DFT (r2SCAN) gives a (110)-oriented surface of B2 Fe3 (space group P4/mbm) (outermost layer a half-occupied layer of B, subsurface Fe2B2) a vacuum work function of 5.31 eV.
hybrid DFT (HSE06) gives Be6 C4 Si1 (space group R3m) a computed band gap E_g of 1.05 eV.